Computed values

r²SCAN+rVV10 shifted to the HSE06 gap predicts that BaMgCdAs2 in P3m1 has a RI (long-wavelength limit) of 3.05, a high-frequency dielectric constant ε∞ of 9.30, a n(589 nm) of 3.62, a zero-frequency electronic birefringence Δn(0) of 0.013, a birefringence at a wavelength of 589 nm of 0.043 and an absorption threshold for vertical transitions at α = 1 μm⁻¹ of 1.40 eV.

r²SCAN+rVV10 shifted to the HSE06 gap gives orthorhombic LiTl2AgTe2 in Ibam a RI (long-wavelength limit) of 3.29, a high-frequency dielectric constant ε∞ of 10.8, a n(589 nm) of 4.41, a zero-frequency electronic birefringence Δn(0) of 0.121, a birefringence at a wavelength of 589 nm of 0.356 and an absorption threshold for vertical transitions at α = 1 μm⁻¹ of 1.80 eV.

r²SCAN shifted to the HSE06 gap predicts that orthorhombic Tl2BeF4 in Pnma has a RI (long-wavelength limit) of 1.79, a high-frequency dielectric constant ε∞ of 3.19, a n(589 nm) of 1.82, a zero-frequency electronic birefringence Δn(0) of 0.007, a birefringence at a wavelength of 589 nm of 0.008 and a Vd of 31.

In experiments on MnMoO4 (C2/m), the refractive index is 2.11 (mean index, strongly birefringent). r²SCAN+U shifted to the HSE06 gap gives orthorhombic MnMoO4 in Cmcm a RI (long-wavelength limit) of 2.06, a high-frequency dielectric constant ε∞ of 4.24, a n(589 nm) of 2.13, a zero-frequency electronic birefringence Δn(0) of 0.046, a birefringence at a wavelength of 589 nm of 0.062 and a Vd of 19.

r²SCAN+rVV10 shifted to the HSE06 gap gives tetragonal Rb2HgSnSe4 in I-42m a RI (long-wavelength limit) of 2.42, a high-frequency dielectric constant ε∞ of 5.88, a n(589 nm) of 2.67, a zero-frequency electronic birefringence Δn(0) of 0.272, a birefringence at a wavelength of 589 nm of 0.314 and an absorption threshold for vertical transitions at α = 1 μm⁻¹ of 2.48 eV.

r²SCAN+rVV10 shifted to the HSE06 gap gives orthorhombic Cs2FeVS4 in Fddd a RI (long-wavelength limit) of 2.18, a high-frequency dielectric constant ε∞ of 4.77, a n(589 nm) of 2.37, a zero-frequency electronic birefringence Δn(0) of 0.434, a birefringence at a wavelength of 589 nm of 0.675 and an absorption threshold for vertical transitions at α = 1 μm⁻¹ of 2.94 eV.

r²SCAN+U+rVV10 shifted to the HSE06 gap predicts that RbBe2MnCl8 in P-1 has a RI (long-wavelength limit) of 2.15, a high-frequency dielectric constant ε∞ of 4.62, a n(589 nm) of 1.63, a zero-frequency electronic birefringence Δn(0) of 0.518, a birefringence at a wavelength of 589 nm of 0.217 and an absorption threshold for vertical transitions at α = 1 μm⁻¹ of 1.21 eV.

r²SCAN shifted to the HSE06 gap gives monoclinic NaGaCr2O8 in C2/m a RI (long-wavelength limit) of 2.07, a high-frequency dielectric constant ε∞ of 4.27, a n(589 nm) of 2.16, a zero-frequency electronic birefringence Δn(0) of 0.060, a birefringence at a wavelength of 589 nm of 0.065 and a Vd of 15.

r²SCAN shifted to the HSE06 gap + SOC gives K3H2I in P-3m1 a RI (long-wavelength limit) of 1.67, a high-frequency dielectric constant ε∞ of 2.79, a n(589 nm) of 1.72, a zero-frequency electronic birefringence Δn(0) of 0.024, a birefringence at a wavelength of 589 nm of 0.027 and a Vd of 21.

r²SCAN+U shifted to the HSE06 gap gives triclinic La5CoRe3O16 in P-1 a RI (long-wavelength limit) of 2.41, a high-frequency dielectric constant ε∞ of 5.81, a n(589 nm) of 2.65, a zero-frequency electronic birefringence Δn(0) of 0.256, a birefringence at a wavelength of 589 nm of 0.896 and an absorption threshold for vertical transitions at α = 1 μm⁻¹ of 1.58 eV.

r²SCAN+rVV10 shifted to the HSE06 gap predicts that tetragonal SmOBr in P4/nmm has a RI (long-wavelength limit) of 2.03, a high-frequency dielectric constant ε∞ of 4.12, a n(589 nm) of 2.07, a zero-frequency electronic birefringence Δn(0) of 0.077, a birefringence at a wavelength of 589 nm of 0.081 and a Vd of 36.

r²SCAN+rVV10 shifted to the HSE06 gap predicts that Ba2P2Se6 in P21/c has a RI (long-wavelength limit) of 2.43, a high-frequency dielectric constant ε∞ of 5.91, a n(589 nm) of 2.58, a zero-frequency electronic birefringence Δn(0) of 0.132, a birefringence at a wavelength of 589 nm of 0.150 and a Vd of 12.

r²SCAN+rVV10 shifted to the HSE06 gap predicts that trigonal Cs2KSb2Cl9 in P-3m1 has a RI (long-wavelength limit) of 2.00, a high-frequency dielectric constant ε∞ of 3.98, a n(589 nm) of 2.13, a zero-frequency electronic birefringence Δn(0) of 0.002, a birefringence at a wavelength of 589 nm of 0.011 and a Vd of 8.1.